Computed values

r2SCAN+D4 gives Sb1 Te5 in P2/m, no. 10 a net magnetic moment of 0.00 μB per formula unit.